cubic Ag3VS4 (P-43m, #215) by r²SCAN+rVV10 and r²SCAN → maximum thickness-shear electromechanical coupling coefficient k² 1.4 %, maximum e_31,f 0.11 C/m2, maximum harvesting FOM (e_31,f)²/(ε_0ε_r) 0.22 GPa
trigonal YInSe3 (P3m1, #156) by r²SCAN+rVV10 and r²SCAN → maximum thickness-shear electromechanical coupling coefficient k² 4.2 %, maximum e_31,f 0.19 C/m2, maximum harvesting FOM (e_31,f)²/(ε_0ε_r) 0.32 GPa
half-Heusler TiCoAs (F-43m, #216) by r2SCAN → maximum thickness-shear electromechanical coupling coefficient k² 1.7 %, maximum e_31,f 0.72 C/m2, maximum harvesting FOM (e_31,f)²/(ε_0ε_r) 2.1 GPa
hexagonal La3AuSiS7 (P63, #173) by r2SCAN → maximum thickness-shear electromechanical coupling coefficient k² 2.4 %, maximum e_31,f 0.53 C/m2, maximum harvesting FOM (e_31,f)²/(ε_0ε_r) 2.0 GPa
tetragonal AgAl3As2Te2 (P-4m2, #115) by r²SCAN+rVV10 and r²SCAN → maximum thickness-shear electromechanical coupling coefficient k² 0.0 %, maximum e_31,f 0.05 C/m2, maximum harvesting FOM (e_31,f)²/(ε_0ε_r) 0 GPa
trigonal SrCrIrO6 (P312, #149) by r²SCAN+U and HSE06 → maximum thickness-shear electromechanical coupling coefficient k² 0.6 %, maximum e_31,f 0.35 C/m2, maximum harvesting FOM (e_31,f)²/(ε_0ε_r) 0.91 GPa
zinc-blende ZnS by r2SCAN → maximum thickness-shear electromechanical coupling coefficient k² 0.4 %, maximum e_31,f 0.13 C/m2, maximum harvesting FOM (e_31,f)²/(ε_0ε_r) 0.2 GPa
Ag2BeSnS4 (I-4) by r2SCAN → maximum thickness-shear electromechanical coupling coefficient k² 5.9 %, maximum e_31,f 0.40 C/m2, maximum harvesting FOM (e_31,f)²/(ε_0ε_r) 1.9 GPa
Al5P3Se3 (Pmm2) by r2SCAN → maximum thickness-shear electromechanical coupling coefficient k² 1.3 %, maximum e_31,f 0.18 C/m2, maximum harvesting FOM (e_31,f)²/(ε_0ε_r) 0.41 GPa
tetragonal CuFe2InSe4 (I-42m, #121) by r²SCAN+U and PBEsol+U → maximum thickness-shear electromechanical coupling coefficient k² 0.1 %, maximum e_31,f 0.05 C/m2, maximum harvesting FOM (e_31,f)²/(ε_0ε_r) 0.02 GPa
CsCrF4 (P-62m) by r²SCAN+U and HSE06 → maximum thickness-shear electromechanical coupling coefficient k² 0.0 %, maximum e_31,f 0.00 C/m2, maximum harvesting FOM (e_31,f)²/(ε_0ε_r) 0 GPa
Mg3CdO4 (Pmn21) by r2SCAN → maximum thickness-shear electromechanical coupling coefficient k² 26.1 %, maximum e_31,f 1.55 C/m2, maximum harvesting FOM (e_31,f)²/(ε_0ε_r) 29.6 GPa